Sr4Sn2SbP3 (Cm) / DFT-HSE06 / density ρ: 4.547 g/cm3 / nearest-neighbor distance averaged over all atoms: 2.818 Å / unit-cell parameter a: 20.75 Å / b lattice parameter: 4.137 Å / cell parameter along the c axis: 6.831 Å / conventional unit-cell parameter β: 89.95 °
amorphous Zr90Al10 oxide / r2SCAN+rVV10 (remark: a learned potential made the glass) / density ρ: 5.270 g/cm3 / Young modulus: 126.565 GPa / average cation coordination number: 6.271 / mean bond length ⟨d⟩: 2.106 Å / ΔEf: -3.617 eV/atom